Computed values

[r2SCAN+U+rVV10] tetragonal Cs3W2OCl10 in I4/mmm, #139: Vzz at the W nucleus = 14.5 ×10²¹ V/m², quadrupole asymmetry parameter for tungsten = 0.59, Vzz at the O nucleus = -2.47 ×10²¹ V/m², quadrupole asymmetry parameter for oxygen = 0.05, unsigned quadrupole coupling constant (QCC) of O = 1.53 MHz, highest-frequency O NQR line = 0.459 MHz
[r²SCAN] RbNTeO3F4 in P-1: N–O nearest-neighbor distance = 1.22 angstrom, Te–F nearest-neighbor distance = 1.89 angstrom, Rb–F nearest-neighbor distance = 2.83 angstrom
[r²SCAN] Pd12Ga3Sb in P4/mmm: worst-axis resistivity scaling figure of merit ρ0 × λ = 22.3 ×10⁻¹⁶ Ω m²
[r2SCAN+rVV10] orthorhombic CaBiO2I in Cmcm, #63, (110) surface plane, 15.7 Å thick film: surface EA = 2.03 eV
[r2SCAN+rVV10] monoclinic C12H11Br2CuN3 in P21, #4: valence-band effective DOS at 300 K = 1.4e+20 cm^-3, splitting between the top valence band and the next same-spin band = 0.03 eV, absolute energy difference between the majority- and minority-spin VBMs = 0.02 eV
[GGA-PBEsol] orthorhombic CrAu5 in Cmmm, #65, -1.2% [010] uniaxial strain: unit-cell edge length a = 4.106 angstrom, cell parameter along the b axis = 12.12 angstrom, c = 4.066 angstrom, calculated density = 17.03 g/cm3, average nearest-neighbor distance = 2.838 angstrom, smallest first-neighbour distance of gold = 2.836 angstrom
[GGA-PBEsol] monoclinic Sr2MoO5 in C2, #5, 6 GPa (remark: without LO-TO splitting): maximum zone-center phonon frequency (no LO-TO splitting) = 809 cm-1
[r²SCAN] orthorhombic YRuSi in Pnma, #62, (100) surface plane, terminated by Si over Ru: work function Φ = 4.47 eV
[r2SCAN+rVV10] Bi12SiO20 (110) deposited on Na2Te (110): ideal work of separation = 0.711 J m-2, shortest interatomic distance across the interface = 2.26 angstrom, interface dipole potential = 0.374 eV
[r2SCAN+rVV10] amorphous Te0.77Ge0.18Ga0.05 (remark: a learned potential made the glass): mass density (ρ) = 5.50 g/cm3
[r²SCAN] orthorhombic Mg2Ag5Al5 in Pmmm, #47: formation energy from the elements = -0.01 eV atom⁻¹
[HSE] tetragonal NbRhNi2 in P4/mmm, #123: compression modulus = 247 GPa
[r2SCAN+U] Na2NiTeO6 in P-31c: calculated direct band gap = 2.01 eV, calculated band gap including spin-orbit coupling = 2.01 eV, calculated spin-orbit-corrected direct band-gap energy = 2.01 eV
[r²SCAN] PoO2 in Fm-3m: wavenumber of the lowest-lying optical phonon at the Brillouin zone centre (negative if imaginary) = 77.33 cm-1
[r2SCAN+U] tetragonal Rb2PbCuF6 in I4/m, #87: Vzz at the Cu nucleus = -24.2 ×10²¹ V/m², quadrupole asymmetry parameter for copper = 0.00, unsigned quadrupole coupling constant (QCC) of Cu = 129 MHz, highest-frequency Cu NQR line = 64.5 MHz
[r²SCAN] rhombohedral Bi6ZrO12 in R-3, #148, (14-50) surface plane, terminated by 2 O over 2 O and Bi6ZrO4: direction-averaged surface stress (tensile positive) = 1.0 N/m
[r2SCAN+rVV10] FeF2 (110) deposited on trigonal SiO2 (01-11): shortest interatomic distance across the interface = 1.61 angstrom
[r²SCAN] rhombohedral Ag6Au in R-3m, #166: unscreened Drude ħω_p = 8.33 eV, smallest principal Drude plasma energy ħω_p = 8.25 eV, quasi-static Q_LSPR (−ε1/ε2) at 633 nm = 11, absorptance averaged over the solar spectrum in the opaque limit = 9 %, T_vis of a 10 nm film = 59 %, spectral width of the indefinite-permittivity range = 0.00 eV
[HSE06+BSE] trigonal K3ClBr2 in P-3m1, #164, 1 GPa: real part of the complex refractive index at 589 nm with excitonic effects = 1.786
[B3PW91] Ca3As2 in P-3m1: calculated Eg^dir = 2.255 eV
[r2SCAN+rVV10] famatinite (Cu3SbS4), (111) surface plane: surface formation energy = 0.50 J m-2
[r²SCAN] tetragonal Ca2PdPt4Ge3 in P-4m2, #115: real relative permittivity (n² − k²) at 633 nm = -5.7, imaginary part of the relative permittivity at 633 nm = 17
[HSE] orthorhombic GePTe in Pnna, #52: calculated direct band gap = 1.68 eV, calculated band gap including spin-orbit coupling = 1.58 eV, calculated spin-orbit-corrected direct band-gap energy = 1.68 eV
[GGA-PBEsol] Y2ZnAl in Immm: mean atomic volume = 22.4 A^3/atom
[r2SCAN+rVV10 shifted to the HSE06 gap] monoclinic GeAsSe in C2/m, #12: calculated absorption edge offset above Eg = 0.15 eV, direct contribution to the absorption coefficient at 589 nm = 5.9 per μm, ideal solar cell efficiency η (thickness L = 0.5 μm, direct absorption) = 27.1 %
[r²SCAN] tetragonal NiPd4In5 in P4/mmm, #123: worst-axis resistivity scaling figure of merit ρ0 × λ = 11.0 ×10⁻¹⁶ Ω m²
[r2SCAN with HSE06 band edges] orthorhombic Li3BS3 in Pnma, #62, native lithium interstitial, optimal growth conditions for forming the defect (remark: further charges may be stable): defect formation energy at the valence band maximum (q = +1) = -1.09 eV, defect formation energy at the valence band maximum (q = -1) = 5.88 eV
[HSE] amorphous Ta2O5, Ga on Ta's site (remark: this method failed its lab check; a learned potential made the glass): σ of ε(0/-1) − E_VBM over sites = 0.27 eV, σ of ε(-1/-2) − E_VBM over sites = 0.20 eV, σ of ε(0/-2) − E_VBM over sites = 0.19 eV
[r2SCAN+rVV10 and r2SCAN] monoclinic ZnIn2Se2S2 in C2, #5: Fröhlich polaron constant α of conduction electrons = 0.508, e⁻ polaron binding energy = 15 meV, e⁻ polaron eff. mass = 0.19 m_0, hole Fröhlich coupling constant = 0.926, E_bind of the hole polaron = 28 meV, ⟨ħω_LO⟩ = 30 meV
[GGA-PBEsol] HfCu in P4/nmm: mean atomic volume = 16.3 A^3/atom
[r²SCAN] CaNi2Si in R-3m: real relative permittivity (n² − k²) at 633 nm = -1.5, imaginary part of the relative permittivity at 633 nm = 9.5
[GGA-PBEsol] TiN in P-6m2: density of electronic states g(E) within roughly 0.2 eV on either side of the Fermi level = 0.687 states/eV per atom, Fermi-surface average of vF = 2.752 10⁵ m/s, electron spin polarization in an energy window around EF = 27.35 %, maximum local spin moment = 0.279 μB